NbSe (P-6m2) was studied in DFT (PBE), where its total magnetic moment per formula unit equals 0.00 μB.